Crystal  Space group  Method  Result
tetragonal Ta4Rh5Zn  P4/mmm, #123  DFT-r2SCAN  average Ta Bader charge 1.14 e; average Rh Bader charge -0.99 e; average Zn Bader charge 0.39 e
orthorhombic Hg5O4Cl2  Ibam, #72  DFT-r2SCAN  average Hg Bader charge 1.00 e; average O Bader charge -0.93 e; average Cl Bader charge -0.64 e
tetragonal CaRhPdGe2  I-4m2, #119  DFT-r2SCAN  average Ca Bader charge 1.44 e; average Rh Bader charge -0.61 e; average Pd Bader charge -0.57 e; average Ge Bader charge -0.13 e
orthorhombic Sr3GaAs3  Cmce, #64  r2SCAN+rVV10  average Sr Bader charge 1.43 e; average Ga Bader charge 0.49 e; average As Bader charge -1.59 e
Li2PbSiSeS3  Cm  DFT-r2SCAN  average Li Bader charge 0.89 e; average Pb Bader charge 1.12 e; average Si Bader charge 2.61 e; average Se Bader charge -1.27 e; average S Bader charge -1.41 e
orthorhombic Li2Tl  Cmcm, #63  DFT-r2SCAN  average Li Bader charge 0.85 e; average Tl Bader charge -1.70 e
orthorhombic Sr3RhAu2  Pnma, #62  DFT-r2SCAN  average Sr Bader charge 1.32 e; average Rh Bader charge -1.09 e; average Au Bader charge -1.43 e
monoclinic Tl2Cu2ZrSe4  C2/m, #12  DFT-r2SCAN  average Tl Bader charge 0.58 e; average Cu Bader charge 0.36 e; average Zr Bader charge 2.01 e; average Se Bader charge -0.98 e
monoclinic Ag2CuCoF6  P2_1/c, #14  r2SCAN+U  average Ag Bader charge 0.80 e; average Cu Bader charge 1.42 e; average Co Bader charge 1.55 e; average F Bader charge -0.76 e
LaY4Rh5  P4/mmm  DFT-r2SCAN  average La Bader charge 1.29 e; average Y Bader charge 1.62 e; average Rh Bader charge -1.55 e
tetragonal RbAg2PO4  I-42m, #121  DFT-r2SCAN  average Rb Bader charge 0.84 e; average Ag Bader charge 0.66 e; average P Bader charge 3.84 e; average O Bader charge -1.50 e
cubic Ca8N4S  F-43m, #216  DFT-r2SCAN  average Ca Bader charge 1.36 e; average N Bader charge -2.09 e; average S Bader charge -1.62 e
SrP4  P21/c  r2SCAN+rVV10  average Sr Bader charge 1.50 e; average P Bader charge -0.37 e
C8H18N2NiO6  P21  r2SCAN+rVV10  average N Bader charge -1.10 e; average H Bader charge 0.22 e; average Ni Bader charge 1.30 e; average C Bader charge 0.58 e; average O Bader charge -1.27 e
tetragonal Rh3CuIn2  P4/mmm, #123  DFT-r2SCAN  average Rh Bader charge -0.53 e; average Cu Bader charge 0.18 e; average In Bader charge 0.71 e
Ag7Al3  Pmm2  DFT-r2SCAN  average Ag Bader charge -0.32 e; average Al Bader charge 0.74 e
orthorhombic MgTiZnIn  Pmmm, #47  DFT-r2SCAN  average Mg Bader charge 1.51 e; average Ti Bader charge 0.86 e; average Zn Bader charge -1.06 e; average In Bader charge -1.31 e
Bi6MgNb3O18  P1  DFT-r2SCAN  average Bi Bader charge 2.01 e; average Mg Bader charge 1.77 e; average Nb Bader charge 2.82 e; average O Bader charge -1.24 e
tetragonal SrPd2Al2  P4/nmm, #129  DFT-r2SCAN  average Sr Bader charge 1.39 e; average Pd Bader charge -2.09 e; average Al Bader charge 1.39 e
orthorhombic SrAg2VS4  I222, #23  DFT-r2SCAN  average Ag Bader charge 0.42 e; average Sr Bader charge 1.59 e; average V Bader charge 1.56 e; average S Bader charge -1.00 e
Na2Ga2Te3S  C2  r2SCAN+rVV10  average Na Bader charge 0.85 e; average Ga Bader charge 0.88 e; average Te Bader charge -0.79 e; average S Bader charge -1.09 e
Rb2TlSb2  C2/m  r2SCAN+rVV10  average Rb Bader charge 0.74 e; average Tl Bader charge -0.01 e; average Sb Bader charge -0.73 e
tetragonal EuCd11  I4_1/amd, #141  DFT-r2SCAN  average Eu Bader charge 1.31 e; average Cd Bader charge -0.12 e
monoclinic Ba2ZnF6  P2_1/c, #14  DFT-r2SCAN  average Ba Bader charge 1.73 e; average Zn Bader charge 1.47 e; average F Bader charge -0.82 e
monoclinic YCu11Zn  C2/m, #12  DFT-r2SCAN  average Y Bader charge 1.77 e; average Cu Bader charge -0.17 e; average Zn Bader charge 0.05 e
hexagonal La3RhIr2Sn3  P-62m, #189  DFT-r2SCAN  average La Bader charge 1.46 e; average Rh Bader charge -1.08 e; average Ir Bader charge -1.58 e; average Sn Bader charge -0.04 e
trigonal Ta3SeBr7  P3m1, #156  r2SCAN+rVV10  average Ta Bader charge 1.54 e; average Se Bader charge -0.73 e; average Br Bader charge -0.55 e
triclinic AuBr2  P-1, #2  r2SCAN+rVV10  average Au Bader charge 0.41 e; average Br Bader charge -0.21 e
orthorhombic V3Ir5  Cmmm, #65  DFT-r2SCAN  average V Bader charge 1.29 e; average Ir Bader charge -0.77 e
Ti6CrBi2  P-62m  DFT-r2SCAN  average Ti Bader charge 0.88 e; average Cr Bader charge -2.11 e; average Bi Bader charge -1.60 e
Nb2Fe3Ni  P63/mmc  DFT-r2SCAN  average Nb Bader charge 0.87 e; average Fe Bader charge -0.33 e; average Ni Bader charge -0.75 e
monoclinic Ba3ZnSn3  C2/m, #12  DFT-r2SCAN  average Ba Bader charge 1.19 e; average Zn Bader charge -0.23 e; average Sn Bader charge -1.11 e